Simulation summary

[DFT-r2SCAN] MnRu3 (space group Pmmn): resistivity times mean free path along worst axis = 25.1 ×10⁻¹⁶ Ω m²
[DFT-r2SCAN] orthorhombic Mg3CuSn (space group No. 51): resistivity times mean free path along worst axis = 16.1 ×10⁻¹⁶ Ω m²
[DFT-r2SCAN] tetragonal Ta4Pt5Zn (space group No. 123): resistivity times mean free path along worst axis = 21.9 ×10⁻¹⁶ Ω m²
[DFT-r2SCAN] tetragonal Sr2CaPd4In3 (space group No. 115): resistivity times mean free path along worst axis = 19.4 ×10⁻¹⁶ Ω m²
[DFT-r2SCAN] La2MgIr4Si3 (space group P-4m2): resistivity times mean free path along worst axis = 17.5 ×10⁻¹⁶ Ω m²
[DFT-r2SCAN] BaPdO2 (space group P4/mmm): resistivity times mean free path along worst axis = 85.0 ×10⁻¹⁶ Ω m²
[DFT-r2SCAN] tetragonal Li2Mg2NiRhIn2 (space group No. 115): resistivity times mean free path along worst axis = 11.8 ×10⁻¹⁶ Ω m²
[DFT-r2SCAN] monoclinic Fe3PdAs8 (space group No. 10): resistivity times mean free path along worst axis = 149 ×10⁻¹⁶ Ω m², spin polarisation of current = 24 %
[DFT-r2SCAN] MgPd5In2 (space group I4/mmm): resistivity times mean free path along worst axis = 18.0 ×10⁻¹⁶ Ω m²
[DFT-r2SCAN] hexagonal Ni5Zn (space group No. 189): resistivity times mean free path along worst axis = 7.88 ×10⁻¹⁶ Ω m², spin polarisation of current = 64 %
[DFT-r2SCAN] tetragonal Hf2Ag3Au (space group No. 99): resistivity times mean free path along worst axis = 64.9 ×10⁻¹⁶ Ω m²
[DFT-r2SCAN] monoclinic Zr4Se5S (space group No. 12): resistivity times mean free path along worst axis = 281 ×10⁻¹⁶ Ω m²